Calculated properties

r2SCAN meta-GGA gives ordered Ba<sub>0.5</sub>Sr<sub>0.5</sub>In [P4/mmm, tetragonal] a colour CIELAB (L*) of 81, a colour CIELAB (a*) of -3, a colour CIELAB (b*) of 0.00 and a colour CIELAB (C*) of 3.
r2SCAN meta-GGA predicts that BaCa<sub>2</sub>Pd [Cmcm, orthorhombic] has a colour CIELAB (L*) of 80, a colour CIELAB (a*) of 0.00, a colour CIELAB (b*) of 11 and a colour CIELAB (C*) of 11.
r2SCAN meta-GGA predicts that CaLaMg<sub>2</sub> [P4/mmm, tetragonal] has a colour CIELAB (L*) of 80, a colour CIELAB (a*) of 3, a colour CIELAB (b*) of -1 and a colour CIELAB (C*) of 3.
r2SCAN meta-GGA predicts that LaNiIr [C2/m, monoclinic] has a colour CIELAB (L*) of 80, a colour CIELAB (a*) of 0.00, a colour CIELAB (b*) of 2 and a colour CIELAB (C*) of 2.